Calculated properties

| formula | symmetry | system | functional | remark | surface energy γ [J/m2] |
|---|---|---|---|---|---|
| A-La2O3(0001) surface | - | - | r2SCAN+rVV10 | - | 0.98 |
| Fe2Ni7 | P-31m | (2-1-12) surface | DFT-r2SCAN | - | 2.35 |
| Al3Ge2IrSc3(11-20) surface | P-62m, hexagonal | - | DFT-r2SCAN | - | 1.42 |
| InTe | P63/mmc | (11-23) surface | r2SCAN+rVV10 | - | 0.47 |
| RuSeTe(001) surface | P2_13, cubic | 6.2 Å thick | PET-MAD-S 1.6 (machine-learned potential) | - | 0.94 |
| B6N4O3(100) surface | Fdd2, orthorhombic | - | DFT-r2SCAN | may be polar | 4.18 |
| K2AlF5 | P4/mmm | (101) surface, ending in half a plane of KF over 2 F | DFT-r2SCAN | - | 0.41 |
| Ca4ZrN4 | P-1 | (133) surface, ending in Ca4ZrN4 over Ca4ZrN4 | DFT-r2SCAN | - | 1.46 |
| CuIrS2 | C2/m | (100) surface, 11.7 Å film | DFT-r2SCAN | - | 0.92 |
| BaP2Pd2(001) surface | P4/mmm, tetragonal | top layer a half layer of Ba, then P | DFT-r2SCAN | - | 0.71 |
| Mn2NiO6(10-10) surface | P-31m, trigonal | top layer MnO2, then NiO2 | DFT-r2SCAN | - | 0.74 |
| CsP2Pd4Si2Th(001) surface | P4/mmm, tetragonal | alternative slab cut | DFT-r2SCAN | - | 0.53 |